Simulation summary

As2P (Cm) | r2SCAN+rVV10 | average Bader charge of As 0.10 e | average Bader charge of P -0.19 e
AgScSe2 (P-421m) | r²SCAN | K/μ 2.20 | longitudinal sound velocity 4.23 km s⁻¹ | transverse acoustic velocity 2.25 km s⁻¹ | Debye-averaged speed of sound 2.51 km s⁻¹ | Debye characteristic temperature 267 K | minimal lattice thermal conductivity (k$_{min}$) 0.62 W/(m·K)
CsTcH$_{2}$Br$_{8}$ (P$\bar{1}$) | r2SCAN+rVV10 | modulus of the technetium nuclear quadrupole coupling e²Qq/h 18.7 MHz | position of the highest-frequency peak in the technetium NQR spectrum 3.01 MHz | V$_{zz}$ at the H nucleus 1.26 ×10²¹ V/m² | (V$_{xx}$ − V$_{yy}$)/V$_{zz}$ at the H site 0.00 | modulus of the hydrogen nuclear quadrupole coupling e²Qq/h 0.087 MHz | position of the highest-frequency peak in the hydrogen NQR spectrum 0.065 MHz
Mg2PtO4 (Cmmm) | PBEsol | speed of sound (shear waves, polycrystal) 3.208 km s⁻¹ | Θ$_{D}$ (elastic) 475.9 K